DFT results

Task: estimate the r2SCAN result for LiTmSn in No. 186.
Answer: resistivity times mean free path along worst axis 66.5 ×10⁻¹⁶ Ω m²

Q: What does r2SCAN with HSE06 band edges give for Ag_{In} in Ag₂InGaO₄ in No. 164 (in equilibrium with the phases into which the crystal would decompose)?
A: The formation energy with Fermi level at valence band top (charge 0) is 1.05 eV, the formation energy with Fermi level at valence band top (charge -1) is 2.58 eV and the formation energy with Fermi level at valence band top (charge -2) is 4.94 eV.

Task: estimate the optB86b-vdW result for the (010) surface of SnSiGe2 in Pmc21 (21.3 Å film, hydrogen-capped).
Answer: surface electron affinity 4.1 eV

Task: estimate the HSE06 result for Zr_{Al} in a-Al₄₀O₆₀ (remark: this method missed its lab check; a learned potential made the glass; often inside a band).
Answer: standard deviation over sites of the vertical level above valence band (charge +1 to 0) 0.19 eV

Q: What does r2SCAN give for NbV₂B₄ in No. 71?
A: The shear modulus is 232 GPa, the Young's modulus is 549 GPa, the Poisson ratio is 0.19, the density is 6.19 g/cm³, the hydrostatic bulk modulus is 290 GPa and the universal anisotropy index is 0.10.

Q: What does r2SCAN give for L11 PtCu(10-11) surface in No. 166 (Cu-terminated, with Pt beneath)?
A: The work function is 4.9 eV.

Q: What does r2SCAN give for Ca3Ni2Ge4 in C2/m?
A: The bulk modulus is 68 GPa.

Q: What does r2SCAN give for YAu₂ZnAl in No. 119?
A: The nearest neighbours (Au–Al) is 2.62 Å, the nearest neighbours (Au–Zn) is 2.62 Å and the nearest neighbours (Y–Au) is 3.13 Å.